Calculated properties

Y₂Mn₂B₂C [C2/m, No. 12] was studied in r2SCAN, where its magnetization equals 0.41 T and its spin polarization of the density of states at the Fermi level equals -1 %.

Y₄Ru₃Pt [P4/mmm, No. 123] was studied in r2SCAN, where its σ_abs/V for a small spherical nanoparticle in water at λ = 400–700 nm equals 21 μm²/μm³ and its σ_abs/V for a small spherical nanoparticle in water at λ = 700–1350 nm equals 6.8 μm²/μm³.